{"formula": "InN", "case": "external pressure of 20 GPa", "xc": "GGA-PBEsol", "change in cell volume [%]": -10.74}